BaAu2Zn3 (space group C2/m) | DFT-r2SCAN | imaginary part of the interband dielectric function at 3 eV 7.4 | imaginary part of the interband dielectric function at 5 eV 4.8
HfZr2InC (space group P4/mmm) | DFT-r2SCAN | imaginary part of the interband dielectric function at 3 eV 24 | imaginary part of the interband dielectric function at 5 eV 8.0